Computed values

Ba2SnOS3 (Immm) by r2SCAN => unit-cell volume 340.6 Å³, number of formula units Z 2, volume per atom 24.33 Å³
Tl2CuPaSe4 (P2/m) by r2SCAN+rVV10 => unit cell volume (8 atoms) 208.9 Å³